Simulation summary

We ran HSE06+SOC on holes in SrCrO4 [P21/c] (remark: The holes are so heavy that they may hop rather than move in bands, which the calculation assumes) and found that its thermoelectric power (TEP) at 900 K with doping of 1e+18 per cubic centimetre is 836 μV K⁻¹, its thermoelectric power (TEP) at 900 K with doping of 1e+19 per cubic centimetre is 638 μV K⁻¹, its thermoelectric power (TEP) at 900 K with doping of 1e+20 per cubic centimetre is 440 μV K⁻¹ and its thermoelectric power (TEP) at 900 K with doping of 1e+21 per cubic centimetre is 243 μV K⁻¹.